LiGaSnSe4 (lithium gallium tin selenide) (space group No. 5) by PET-OMAD-S (machine-learned potential) → cell volume (14 atoms) 358.9 Å³